DFT results

- Cu₂ZrTe₃ [C2/m, monoclinic], neutral Cu-site vacancy (V_Cu), Cu-rich chemical potentials, position 4i, (x, y, z) = (0.29, 0, 0.58): r2SCAN+rVV10 unrelaxed formation energy 0.32 eV, change of net moment 0.0 μB
- Nd₄PmTm₃Se₈ [R3̄m, rhombohedral], neutral Se-site vacancy (V_Se), Wyckoff site 18h, x = 0.16, y = 0.84, z = 0.09, selenium-rich growth: r2SCAN+rVV10 unrelaxed formation energy 4.48 eV
- La₁₀Si₈O₃ [P6/mmm, hexagonal], neutral Si-site vacancy (V_Si), 6k position, fractional coordinates 0.22, 0, 0.5, Si-rich chemical potentials: DFT-r2SCAN unrelaxed formation energy 2.41 eV
- stannite-type Ag₂ZnSnS₄, neutral Ag-site vacancy (V_Ag), silver-rich environment: DFT-r2SCAN unrelaxed formation energy 1.07 eV
- La6BO6N3 [Cmcm], neutral O vacancy, site 8f at 0 0.12 0.61, O-rich: DFT-r2SCAN unrelaxed formation energy 6.38 eV
- cubic HoH₂, neutral H-site vacancy (V_H), hydrogen-rich environment: DFT-r2SCAN unrelaxed formation energy 1.59 eV
- In₂AsSe [R3̄m, rhombohedral], neutral As-site vacancy (V_As), arsenic-rich environment: DFT-r2SCAN unrelaxed formation energy 1.98 eV
- BaIrO₅ [P1̄, triclinic], neutral Ba-site vacancy (V_Ba), barium-rich environment: DFT-r2SCAN unrelaxed formation energy 10.20 eV, change of net moment 4 μB
- Sr₂Pt₃ZnSi₄ [P4̄m2, tetragonal], neutral Pt-site vacancy (V_Pt), Wyckoff 1a, (x, y, z) = (0, 0, 0), Pt-rich chemical potentials: DFT-r2SCAN unrelaxed formation energy 2.52 eV, change of net moment 0.0 μB
- Sc₅AsS₄ [Immm, orthorhombic], neutral Sc-site vacancy (V_Sc), Sc-rich chemical potentials, position 4i, (x, y, z) = (0, 0, 0.2): DFT-r2SCAN unrelaxed formation energy 1.00 eV, change of net moment 0.0 μB
- HoFe4Al8 [I4/mmm], neutral Fe vacancy, Fe-rich: DFT-r2SCAN unrelaxed formation energy 2.01 eV, change of net moment without 4f moments -1.4 μB
- Ba₅In₄Te₄S₇ [Imm2, orthorhombic], neutral Ba-site vacancy (V_Ba), Wyckoff 2a, (x, y, z) = (0, 0, 0), Ba-rich chemical potentials: r2SCAN+rVV10 unrelaxed formation energy 7.53 eV, change of net moment 0.0 μB
- filled skutterudite LaFe₄Sb₁₂, neutral Fe-site vacancy (V_Fe), iron-rich environment: DFT-r2SCAN unrelaxed formation energy 1.31 eV, change of net moment 0.9 μB
- BaAu₂P₄ [Fddd, orthorhombic], neutral Au-site vacancy (V_Au), gold-rich environment: DFT-r2SCAN unrelaxed formation energy 1.32 eV
- TaCo₂B [P2₁/c, monoclinic], neutral B-site vacancy (V_B), boron-rich environment: DFT-r2SCAN unrelaxed formation energy 2.56 eV, change of net moment 0.2 μB
- Cu₂ZnSnS₄ [I4̄2m, tetragonal], neutral S-site vacancy (V_S), sulfur-rich environment: DFT-r2SCAN unrelaxed formation energy 3.08 eV, change of net moment 0.0 μB